Computed values

Within r²SCAN+SOC, TiNb2Si5Ge (C2) is found to have a volume of the unit cell (18 atoms) of 263.6 Å³ and a volume per atom of 14.64 Å³.
Within BLYP, MgN2Sn (R3m) is found to have a volume of the conventional unit cell (hexagonal axes) of 184.7 Å³ and a number of atoms in the cell of 12.
Within DFT (r2SCAN), BaSi2As2Te2 (Cccm) is found to have a unit-cell volume (28 atoms) of 898.2 Å³.
Within r²SCAN+SOC, CHf2N3Nb2 (Cmmm) is found to have a unit cell volume (16 atoms) of 182.4 Å³.
Within DFT (r2SCAN), AlKS6Si2 (P1) is found to have a unit-cell volume (Z = 1) of 231.8 Å³.
TeSi3O8 (C2) was studied in DFT-PBE, where its cell volume equals 384.5 Å³ and its number of atoms in the cell equals 24.
Within PET-OMat-S (machine-learned potential), BSiAsN4 (R3) is found to have a unit cell volume (hexagonal axes, 21 atoms) of 278.1 Å³ and a volume per atom of 13.24 Å³.
InN was studied in DFT (r2SCAN), where its cell volume V equals 62.36 Å³ and its number of formula units Z equals 2.
Mo3VZr2 (P6_3/mmc) was studied in DFT-PBE, where its conventional cell volume equals 214.7 Å³ and its number of formula units Z equals 2.
Ga4InP4Sb (R3m) was studied in DFT-PBEsol, where its conventional cell volume (hexagonal axes) equals 681.7 Å³, its number of formula units Z equals 3 and its volume per atom equals 22.72 Å³.
Within revM06, Sn2CdZnSe4 (I-42m) is found to have a unit cell volume (16 atoms) of 504.4 Å³.
Within PET-OMat-S (machine-learned potential), Co4Pd (I4/mmm) is found to have a conventional cell volume (Z = 2) of 118.3 Å³ and a volume per atom of 11.83 Å³.
Within MACE-MPA-0+D3(BJ) (machine-learned potential), WZ AlAs is found to have a cell volume V of 91.60 Å³ and a number of atoms in the cell of 4.
HgS (P4_2/mnm) was studied in DFT (r2SCAN), where its unit cell volume equals 218.7 Å³, its number of formula units Z equals 4 and its volume per atom equals 27.34 Å³.
ZnGaN2 (P-3m1) was studied in DFT (r2SCAN), where its cell volume V equals 310.8 Å³ and its number of atoms in the cell equals 24.
Ba2GeO12Sr2Ti3 (R-3m) was studied in DFT (r2SCAN), where its unit cell volume (hexagonal axes, Z = 3) equals 774.0 Å³.
OSe2 (C2) was studied in DFT (LDA), where its unit-cell volume (6 atoms) equals 104.3 Å³ and its volume per atom equals 17.39 Å³.
Within DFT-PBE, FeMnO6Sc2 (R3) is found to have a cell volume (hexagonal axes, Z = 3) of 327.0 Å³.
Fe3MnMoTa (P6_3mc) was studied in DFT (r2SCAN), where its volume of the unit cell (12 atoms) equals 158.8 Å³.
Cu4S3SeSn2Te4Zn2 (Cm) was studied in PET-MAD-S 1.6 (machine-learned potential), where its volume of the conventional unit cell equals 783.9 Å³ and its number of atoms in the cell equals 32.
Within DFT (r2SCAN), HfOsSi (P-62m) is found to have a unit cell volume (Z = 3) of 140.3 Å³.
Ag2O4Sc (I4_1/a) was studied in DFT-PBEsol, where its cell volume V equals 317.5 Å³ and its number of atoms in the cell equals 28.
O4TaTi (I-4m2) was studied in SevenNet-0 (machine-learned potential), where its unit cell volume equals 151.4 Å³ and its number of formula units Z equals 2.
AsCs2H4O8P (C2) was studied in hybrid DFT (HSE06), where its volume of the conventional unit cell equals 503.0 Å³ and its number of formula units Z equals 2.